Calculated properties

1. Fe₄NiRh in C2/m: r2SCAN + SOC magnetocrystalline anisotropy energy per unit volume 0.35 MJ/m³, E_MAE 0.032 meV per magnetic atom, anisotropy field Ba 0.41 T, magnetic hardness parameter √(K/(μ₀M_s²)) 0.31, theoretical (BH)_max 570 kJ/m³, net spin magnetization 2.15 T
2. CuSeTl in P4/nmm: LDA lowest q = 0 optical phonon frequency ν_opt (minus sign if imaginary) 31.79 1/cm
3. cesium tetradecahydrononaborate (CsB₉H₁₄) in P-1: r²SCAN B/G 2.44, vl 2.85 km s⁻¹, transverse speed of sound 1.47 km s⁻¹, mean sound speed 1.64 km s⁻¹, TD 226 K, amorphous limit of the lattice thermal conductivity 0.69 W m-1 K-1
4. Au₇GaGe₂ in Cmmm: r²SCAN plasma frequency 4.70 eV, rms band velocity at the Fermi level 7.31 ×10⁵ m/s, λ × ρ0 17.3 ×10⁻¹⁶ Ω m², lowest plasma frequency ωp 4.20 eV, maximum plasma energy ħω_p 5.51 eV, ρλ product along the best axis 13.4 ×10⁻¹⁶ Ω m²
5. AlCo₂Sc in P4/mmm: r²SCAN density of states at the Fermi level 0.43 per eV per atom
6. Cl₆Li₂Te in P-31m, 67% unlike-species pairs, P-31m ordering: r2SCAN+D3(BJ) cell volume per atom 22.8 Å3/atom
7. Bi₂CuS₅Sb in Cmc2₁: r2SCAN shifted to the HSE06 gap + SOC calculated absorption threshold measured from the band-gap energy 0.15 eV, E_onset (direct absorption, α = 10/μm) 1.67 eV, absorption coefficient at 589 nm from direct transitions 29 per μm, ideal solar conversion efficiency of a 0.5 micron thick PV cell without phonon-assisted absorption 25.6 %
8. C18H24FeN14O6 in R-3: r2SCAN+rVV10 electron DOS mass mde 19 m0, electron effective density of states (Nc) at 300 K 2.1e+21 per cm³, splitting between the lowest and second-lowest conduction bands 0.42 eV, valence band DOS mass 33 m0, valence-band effective DOS at 300 K 4.8e+21 per cm³, energy separation between the two highest valence bands 0.00 eV